DFT results

Formula	Space group	System	Functional	Remark	Result
Ba₂LaSnSe₅	Cmc2₁, #36	-	HSE06	-	theoretical band gap with spin-orbit coupling 0.00 eV
TiMo₂NbC₄	Pmm2, #25	-	r2SCAN	-	volume 10 Å³/atom
spinel ZnCr₂O₄(110)/mullite-type Bi₂Al₄O₉(100) interface	-	-	r2SCAN+rVV10	-	work of separation 1.06 J/m²; shortest distance across 1.87 Å; interface dipole 0.35 eV
GeH₃SBr₃	Pc, #7	-	r2SCAN+rVV10	-	field gradient Vzz (Ge) -4.69 ×10²¹ V/m²; field gradient's asymmetry (Ge) 0.40; quadrupole coupling size (Ge) 22.2 MHz; highest NQR line (Ge) 3.66 MHz; field gradient Vzz (S) -12.7 ×10²¹ V/m²; field gradient's asymmetry (S) 0.29
Fr₃LaSb₂O₆	P3̄m1, #164	-	r2SCAN shifted to the HSE06 gap	-	refractive index at long wavelengths 1.91; electronic permittivity 3.65; refractive index at 589 nm 1.97; birefringence at long wavelengths 0.067; birefringence at 589 nm 0.081; Abbe number 22
maleevite (BaSi₂B₂O₈)	-	-	r2SCAN	-	rms displacement at 298 K (Ba, a) 0.091 Å; rms displacement at 298 K (Ba, b) 0.076 Å; rms displacement at 298 K (Ba, c) 0.081 Å; rms displacement at 298 K (Si, a) 0.065 Å; rms displacement at 298 K (Si, b) 0.059 Å; rms displacement at 298 K (Si, c) 0.058 Å
Nb₂PdSn	P2₁/m, #11	-	r2SCAN	-	nearest neighbours (Pd–Sn) 2.75 Å; nearest neighbours (Nb–Nb) 2.82 Å
Ag₂Zn₂Ga₃	C2/m, #12	-	r2SCAN	-	nearest neighbours (Ga–Ga) 2.57 Å; nearest neighbours (Ag–Zn) 2.61 Å; nearest neighbours (Ag–Ga) 2.68 Å
Y₂Mn₃Al	R3̄m, #166	-	r2SCAN	-	largest atomic moment 3.91 μB; magnetisation 0.00 T; size of the spin polarisation at Fermi level 0.00 %; lead of parallel spins over the best other order -138 meV per magnetic atom
paramontroseite VO2	Pnma	(100) surface, ending in O over V	r2SCAN	-	surface energy 0.5 J/m2
CaZn₂Si₂	I4/mmm, #139	-	PBEsol	-	lowest optical phonon at the zone centre (negative if imaginary) -32.92 cm⁻¹
SrAu₅	P6/mmm, #191	-	r2SCAN	-	nearest neighbours (Au–Au) 2.82 Å; nearest neighbours (Sr–Au) 3.27 Å
P63/mmc Ru(0001) on R-3m RbLuS2(0001)	-	-	r2SCAN+rVV10	-	shortest distance across 3.38 Å; interface dipole 3.60 eV
CuGa2AsTe2	I-4m2	Si on Ga's site	DD-RSH-CAM	-	transition level above valence band (+1/0) 1.14 eV; transition level below conduction band (+1/0) 0.04 eV
Cu₂ZnTiS₄	I4̄2m, #121	-	HSE06	-	electronic permittivity 7.84; refractive index 2.80; birefringence 0.139; reflectance below the gap 0.224; electronic polarisability 25.0 Å³ per formula unit
amorphous Ti₁₇.₄Al₁₀.₆Nb₆.₁O₆₅.₉	-	-	r2SCAN+rVV10	a learned potential made the glass; this method failed its lab check; its conductivities tend to be low	Allen-Feldman thermal conductivity (600 K) 1.36 W/(m K)
Mg₂Au₆Ga	P4₂/mnm, #136	-	r2SCAN	-	mean interband ε2 from 800 to 2500 nm 64
ordered Hf₀.₈₇₅Ti₀.₁₂₅O₂	P1, #1	-	r2SCAN	-	refractive indices for light polarised (at θ = 3° from z and φ = 144° from x) 2.195; refractive indices for light polarised (at θ = 87° from z and φ = −49° from x) 2.214; refractive indices for light polarised (at θ = 89° from z and φ = 41° from x) 2.257
MnRh4	I4/m	-	r2SCAN	-	density 11.29 g/cm³; energy above competing phases 13 meV/atom; cohesive energy 5.17 eV/atom; states at Fermi level 1.15 per eV per atom
Ca2HfNbN4	P2/m	-	r2SCAN	-	reflectance (450 nm) 30 %; reflectance (550 nm) 20 %; reflectance (633 nm) 14 %; reflectance (650 nm) 13 %
μ-Nb6Co7	R-3m	(0001) surface, ending in 3 Co over Nb	r2SCAN	-	work function 4.9 eV
Ca3Zn2Bi4	C2/m	-	r2SCAN+rVV10	-	mean Bader charge (Ca) 1.38 e; mean Bader charge (Zn) 0.05 e; mean Bader charge (Bi) -1.06 e
C₁₀H₁₆Li₄N₂O₁₀	P1̄, #2	-	r2SCAN+rVV10	-	bulk over shear modulus 1.69; longitudinal sound speed 4.62 km/s; transverse sound speed 2.66 km/s; mean sound speed 2.95 km/s; Debye temperature 434 K; minimum lattice thermal conductivity 1.3 W/(m K)
Y3Pd2Cu	P21/m	-	r2SCAN	metallic, and in good metals electrons carry most of the heat	bulk over shear modulus 3.20; longitudinal sound speed 4.15 km/s; transverse sound speed 1.95 km/s; mean sound speed 2.19 km/s; Debye temperature 233 K; minimum lattice thermal conductivity 0.57 W/(m K)